FeVP4O14 [P1, triclinic] was studied in r2SCAN+U and HSE06, where its highest infrared-active longitudinal optical mode frequency equals 1285 1/cm.